HSE06 gives YScV2O8 (I-4) (remark: doubtful: it includes the strain energy of another functional's geometry) an E_mix (ref. ScVO4 and YVO4, both I41/a) of 12.85 meV per atom.